Simulation summary

crystal, symmetry, functional, result
rhombohedral W2NiAl3, #166, PBEsol, unit cell volume (hexagonal axes) 243.4 Å³; number of formula units Z 3
AgAu3In4Sn4, P-43m, PBEsol, cell volume V 289.3 Å³; number of formula units Z 1
monoclinic FeF2, #12, r2SCAN+U, unit cell volume 77.16 Å³; number of atoms in the cell 6
Pb2SbVO6, Amm2, SevenNet-0 (machine-learned potential), unit cell volume 270.1 Å³; number of formula units Z 2
monoclinic Cu6W4O15, #12, HSE06, cell volume V (Z = 2) 675.0 Å³
monoclinic MgCdSe2, #8, PBEsol, volume of the conventional unit cell 650.4 Å³; number of formula units Z 6; volume per atom 27.10 Å³
B5N4Sb, Imm2, PBEsol, volume of the conventional unit cell 157.7 Å³; number of formula units Z 2; volume per atom 7.887 Å³
rhombohedral CaY3Au4, #166, r2SCAN, volume of the conventional unit cell (hexagonal axes) 553.9 Å³; number of formula units Z 3
monoclinic ZrSe3, #11, HSE06+D3, cell volume V 193.7 Å³; number of atoms in the cell 8; volume per atom 24.22 Å³
orthorhombic KCu2As4, #70, r2SCAN, unit cell volume 1217 Å³; number of formula units Z 8
rhombohedral BaSrBiAsO6, #146, PET-OMat-S (machine-learned potential), conventional cell volume (hexagonal axes) 439.1 Å³; number of formula units Z 3; volume per atom 14.64 Å³
cubic ScNiP, #216, LDA, unit cell volume 172.4 Å³; number of atoms in the cell 12